| Crystal | Symmetry | Case | Method | Remark | Result |
|---|---|---|---|---|---|
| Hg4CdSe3Te2 | No. 44 | +1.6% isotropic strain within the (001) plane | PET-OMat-S (machine-learned potential) | - | volume 33 Å³ per atom |
| NdCsTe2 | No. 166 | - | r2SCAN+rVV10 | - | band centre from the valence band top (filled shells, Te 5p) -1.45 eV |
| AgPd14Se | No. 38 | - | r2SCAN meta-GGA | - | formation energy 0.0 eV per atom |
| BaVO3 | Pm-3m | - | r2SCAN meta-GGA | - | mean spins with what they induce (V) 1 μB |
| RhPtLiO4 | No. 74 | - | HSE06 hybrid DFT | - | calculated least direct gap 2.82 eV |
| SrLaSbTe | R3m | Mn on La's site | r2SCAN+rVV10 with HSE06 band edges | further charges may be stable | transition level above valence band (+1/0) 0.04 eV; transition level below conduction band (+1/0) 0.87 eV; transition level above valence band (0/-1) 0.15 eV; transition level below conduction band (0/-1) 0.76 eV |
| BiI2Br | No. 12 | - | r2SCAN+rVV10 | - | energy above hull 8 meV/atom; cohesive energy 2.34 eV/atom; density 5.50 g/cm³; formation energy with spin-orbit coupling -0.523 eV/atom |
| junction between Sr0.5Pb0.5HfO3 and BiScO3, (001) orientation, at the in-plane lattice constant of SrSn0.75Ti0.25O3 | - | - | a dielectric-dependent hybrid+SOC | this method failed a lab check: barrier for electrons | electron barrier from the first layer into the second -0.683 eV |
| GaCoTa | No. 189 | - | r2SCAN meta-GGA | - | formation energy -0.3 eV per atom |
| Sn2AgSc | No. 123 | - | r2SCAN meta-GGA | - | mean Bader charge (Sc) 1.44 e; mean Bader charge (Ag) -0.44 e; mean Bader charge (Sn) -0.50 e |
| stannite Cu2HgSiTe4 | I-42m | Hg on Cu's site, in the growth that favours it most | r2SCAN+rVV10 with HSE06 band edges | - | formation energy with Fermi level in mid gap 0.50 eV |
| BePt4Ce2Si3 | No. 115 | - | r2SCAN meta-GGA | - | volume 17 Å³ per atom |